Calculated properties

DFT (r2SCAN) predicts that hexagonal FeZr2Hf6 [P-62m] has a magnetic moment of 0.00 μB/atom.
DFT (r2SCAN) predicts that orthorhombic Sc3Si2Se [Pmmn] has a magnetic moment of 0.00 μB/atom.
DFT (r2SCAN) gives TiVAl4B12 [P6/mmm] a magnetic moment of 0.00 μB/atom.
DFT (r2SCAN) predicts that Ra3Yb4O9 [R32] has a magnetic moment of 0.25 μB/atom.
r2SCAN+rVV10 gives cubic BiCa3P [Pm-3m] a magnetic moment of 0.00 μB/atom.
DFT (r2SCAN) predicts that tetragonal In2Ti6N [I4/mmm] has a magnetic moment of 0.30 μB/atom.
r2SCAN+rVV10 gives rhombohedral Au3V2P3 [R-3m] a magnetic moment of 0.00 μB/atom.
DFT (r2SCAN) predicts that orthorhombic MnSrOS [Pnma] has a magnetic moment of 0.00 μB/atom.
revTPSS gives tetragonal NiPtCo5Fe7 [P4mm] (under 20 GPa pressure) a magnetic moment of 2.09 μB/atom.
DFT (r2SCAN) predicts that orthorhombic Al6Ru5Fe [Immm] has a magnetic moment of 0.00 μB/atom.
r2SCAN+rVV10 gives rhombohedral HgAg12S6 [R-3] a magnetic moment of 0.00 μB/atom.
hybrid DFT (HSE06) gives tetragonal CoCuCsS2 [I-4m2] a magnetic moment of 0.60 μB/atom.
DFT (r2SCAN) gives orthorhombic Zr3HfC2 [Cmmm] a magnetic moment of 0.00 μB/atom.
DFT (r2SCAN) predicts that tetragonal AgZrSc4 [P4/mmm] has a magnetic moment of 0.00 μB/atom.
r2SCAN+rVV10 gives monoclinic TiCr2Se6 [C2/m] a magnetic moment of 0.55 μB/atom.
DFT-PBEsol gives monoclinic FePO [P2_1/c] a magnetic moment of 0.33 μB/atom.
r2SCAN+U predicts that α-bismuth tetratitanate has a magnetic moment of 0.00 μB/atom.
DFT (r2SCAN) gives triclinic InPuO6H2 [P-1] a magnetic moment of 0.00 μB/atom.
DFT (r2SCAN) gives rhombohedral Cu3RuSi3 [R3] a magnetic moment of 0.00 μB/atom.
DFT (r2SCAN) predicts that HfZr12Al3 [P4/mmm] has a magnetic moment of 0.00 μB/atom.
DFT (r2SCAN) predicts that hexagonal Sn3CoZr5 [P6_3/mcm] has a magnetic moment of 0.09 μB/atom.
DFT (r2SCAN) predicts that orthorhombic IrCo2Hf3 [Cmmm] has a magnetic moment of 0.45 μB/atom.
r2SCAN+U gives rhombohedral YbPuB2O6 [R-3] a magnetic moment of 0.40 μB/atom.
r2SCAN+U predicts that CrMoF6 [R-3] has a magnetic moment of 0.00 μB/atom.